α-iron tetraphosphide (P2_1/c, No. 14) was studied in revPBE, where its cell volume V equals 441.6 Å³ and its number of formula units Z equals 6.
Within r2SCAN+rVV10, RbCeCdS3 (Cmcm, No. 63) is found to have a volume of the unit cell (Z = 4) of 680.4 Å³.
Within DFT (r2SCAN), ScMn4Al8 (I4/mmm, No. 139) is found to have a unit cell volume (Z = 2) of 388.4 Å³.
ZrTi3C4 (Pm-3m, No. 221) was studied in DFT-PBE, where its unit cell volume equals 87.70 Å³, its number of formula units Z equals 1 and its volume per atom equals 10.96 Å³.
ScNiAs (F-43m, No. 216) was studied in DFT (LDA), where its cell volume (12 atoms) equals 184.8 Å³.
MgAuZn2 (I4/mmm) was studied in optB86b-vdW, where its cell volume equals 127.2 Å³ and its number of formula units Z equals 2.
Ti3Mn (Fm-3m) was studied in DFT (r2SCAN), where its unit-cell volume equals 264.2 Å³ and its number of formula units Z equals 4.
Within PET-OMat-S (machine-learned potential), Sc3IrZn2 (P4/mmm, No. 123) is found to have a unit-cell volume (6 atoms) of 108.5 Å³.